{"formula": "Be₃CdSe₄", "sg": "Pmn2₁, no. 31", "xc": "HSE06 hybrid DFT", "unit cell volume [Å³]": 312.6, "number of formula units Z": 2}
{"formula": "barite (BaSO₄)", "xc": "PBE+D3", "unit cell volume [Å³]": 350.6, "number of formula units Z": 4, "volume per atom [Å³]": 14.61}
{"formula": "InZnAgS₃", "sg": "P1, no. 1", "xc": "vdW-DF2", "unit cell volume [Å³]": 152.2, "number of formula units Z": 1, "volume per atom [Å³]": 25.37}
{"formula": "Hg₃Be₃SeTe₅", "sg": "P3m1, no. 156", "xc": "MS-B86bl", "unit cell volume (12 atoms) [Å³]": 334.7}
{"formula": "B1 LiF", "xc": "r²SCAN+rVV10", "unit cell volume (Z = 4) [Å³]": 62.72, "volume per atom [Å³]": 7.840}
{"formula": "AlCo₃Ti₂", "sg": "P4/mmm, no. 123", "xc": "MS-PBEl", "unit cell volume (Z = 1) [Å³]": 76.57, "volume per atom [Å³]": 12.76}
{"formula": "Tl2CuIn3S6", "sg": "R3m", "xc": "r2SCAN meta-GGA", "unit cell volume (hexagonal axes) [Å³]": 816.1, "number of formula units Z": 3}
{"formula": "α-AlTi₃C₂", "xc": "PET-MAD-S 1.6 (machine-learned potential)", "unit cell volume (Z = 2) [Å³]": 153.1, "volume per atom [Å³]": 12.76}
{"formula": "Sc₂MgC₂", "sg": "P6̄m2, no. 187", "xc": "DFT (PBE)", "unit cell volume (Z = 1) [Å³]": 78.71}
{"formula": "Zn₃HgCd₂Te₆", "sg": "P3m1, no. 156", "xc": "MACE-MPA-0+D3(BJ) (machine-learned potential)", "unit cell volume (Z = 1) [Å³]": 381.7}
{"formula": "CsCNS", "sg": "Pnma, no. 62", "xc": "DFT (PBEsol)", "unit cell volume (16 atoms) [Å³]": 409.8}
{"formula": "Mn2OsN", "sg": "P-6m2", "xc": "OFR2", "unit cell volume [Å³]": 39.68, "number of formula units Z": 1, "volume per atom [Å³]": 9.920}
{"formula": "MoRbBr₆", "sg": "C2/c, no. 15", "xc": "r²SCAN+U+rVV10", "unit cell volume (Z = 4) [Å³]": 1044}
{"formula": "RaMgBiH", "sg": "P3m1", "xc": "r2SCAN meta-GGA", "unit cell volume (Z = 1) [Å³]": 114.3}
{"formula": "Cr₃Sn₂Se₈", "sg": "C2/m, no. 12", "xc": "MACE-MPA-0 (machine-learned potential)", "unit cell volume [Å³]": 630.2, "number of formula units Z": 2, "volume per atom [Å³]": 24.24}
{"formula": "TiCaO₂Se", "sg": "Amm2, no. 38", "xc": "CHGNet 0.3.0 (machine-learned potential)", "unit cell volume (10 atoms) [Å³]": 168.7}
{"formula": "SbTeSe3", "sg": "P-1", "xc": "r²SCAN+rVV10", "unit cell volume (10 atoms) [Å³]": 313.5}
{"formula": "CdPt₄Th₅", "sg": "P4/m, no. 83", "xc": "r2SCAN meta-GGA", "unit cell volume (Z = 1) [Å³]": 250.4}
{"formula": "HfLaN₂", "sg": "R3̄m, no. 166", "xc": "r2SCAN meta-GGA", "unit cell volume (hexagonal axes) [Å³]": 347.0, "number of atoms in the cell": 24}
{"formula": "Fe₂Te", "sg": "P3̄m1, no. 164", "xc": "rVV10", "unit cell volume (6 atoms) [Å³]": 109.6}
{"formula": "MoTa₃C₄", "sg": "R3̄m, no. 166", "xc": "HSE03", "unit cell volume (hexagonal axes) [Å³]": 259.4, "number of formula units Z": 3, "volume per atom [Å³]": 10.81}
{"formula": "Bi2(SeO3)3", "sg": "P21/c", "xc": "r²SCAN+rVV10", "unit cell volume (Z = 4) [Å³]": 840.0}
{"formula": "VNaO₃", "sg": "R3m, no. 160", "xc": "r²SCAN+U", "unit cell volume (hexagonal axes, 15 atoms) [Å³]": 162.9, "volume per atom [Å³]": 10.86}
{"formula": "CaTl₂GeS₄", "sg": "I4̄2m, no. 121", "xc": "TPSSh", "unit cell volume [Å³]": 405.8, "number of formula units Z": 2}
{"formula": "GaInZrTa", "sg": "P4mm, no. 99", "xc": "HSE06 hybrid DFT", "unit cell volume (Z = 1) [Å³]": 75.70}
{"formula": "Sn₄AuSb", "sg": "Cmcm, no. 63", "xc": "r2SCAN meta-GGA", "unit cell volume (24 atoms) [Å³]": 633.4}
{"formula": "Ga₂₃Si₂As₁₂P₁₁", "sg": "P3m1, no. 156", "xc": "HSE06 hybrid DFT", "unit cell volume (48 atoms) [Å³]": 1039}
{"formula": "TlNaCs₂F₆", "sg": "Fm3̄m, no. 225", "xc": "DFT (PBEsol)", "unit cell volume [Å³]": 726.4, "number of atoms in the cell": 40, "volume per atom [Å³]": 18.16}
{"formula": "AuW", "sg": "Pm3̄m, no. 221", "xc": "DFT-LDA", "unit cell volume [Å³]": 32.19, "number of atoms in the cell": 2}
{"formula": "TiCuNaS₃", "sg": "Pnma, no. 62", "xc": "r2SCAN meta-GGA", "unit cell volume [Å³]": 441.1, "number of atoms in the cell": 24}
{"formula": "Al₂Ir₂CoFeTi₂", "sg": "P4̄m2, no. 115", "xc": "r2SCAN meta-GGA", "unit cell volume [Å³]": 106.3, "number of formula units Z": 1}
{"formula": "InAuPd", "sg": "Imma, no. 74", "xc": "BLYP", "unit cell volume (Z = 4) [Å³]": 277.7}